Task: estimate the DFT-HSE06 result for Cs2TlMoCl6 (Fm-3m).
Answer: largest sphere-integrated Mo moment magnitude 2.10 μB

Task: estimate the r2SCAN+U result for BeFe2PaO6 (P1).
Answer: magnetic moment 0.00 μB/atom

Task: estimate the DFT-HSE06 result for cubic CdHfF<sub>6</sub> (Fm-3m) (remark: doubtful: two programs disagree under PBEsol).
Answer: calculated bandgap 8.05 eV

Task: estimate the r2SCAN+rVV10 result for fcc platinum (100) deposited on tetragonal strontium orthotitanate (001).
Answer: minimum atom–atom distance between film and substrate 2.16 angstrom and potential step due to the interface dipole 4.00 eV

Task: estimate the DFT-r2SCAN result for CaY2InN (P4/mmm).
Answer: R(450 nm) 46 %, R(550 nm) 47 %, R(633 nm) 42 % and R(650 nm) 41 %

Q: What does DFT-r2SCAN give for orthorhombic Ba<sub>2</sub>PdGa<sub>3</sub> (Fmmm)?
A: The lightness (L*) is 83, the color coordinate a* is -5, the CIE b* is 23 and the chroma C* is 24.

Task: estimate the rev-vdW-DF2 result for an isolated sheet of monoclinic BiSbSeTe<sub>2</sub> (Cm) (1 layer).
Answer: cleavage energy 0.35 J m-2

Q: What does r2SCAN with HSE06 band edges give for a BeMn gate electrode on amorphous silica (remark: a learned potential made the glass; doubtful)?
A: The barrier height Φ<sub>Bp</sub> is 5.253 eV.

Task: estimate the DD-r2SCANH result for tetragonal AlHCl (I4/mmm) (on the lattice of InHCl).
Answer: calculated min. direct gap 4.212 eV

Q: What does r2SCAN+rVV10 give for tetragonal Ba<sub>2</sub>Ca<sub>2</sub>SbAsO (I4mm) (at 300 K)?
A: The median phonon mean free path for heat conduction is 42 nm, the thermal-conductivity-weighted median phonon group velocity is 2.3 km/s and the median heat-carrier lifetime is 16 ps.

Q: What does HSE06 + spin-orbit coupling give for p-type transport in tetragonal MgZn<sub>2</sub>BeO<sub>4</sub> (I-42m)?
A: The (PF/τ)_max (300 K) is 13 ×10¹⁰ W/(m K² s), the (PF/τ)_max (600 K) is 42 ×10¹⁰ W/(m K² s) and the (PF/τ)_max (900 K) is 62 ×10¹⁰ W/(m K² s).

Q: What does r2SCAN + spin-orbit coupling give for cubic Nb<sub>6</sub>VSn (Pm-3)?
A: The spin magnetization μ₀M is 0.06 T.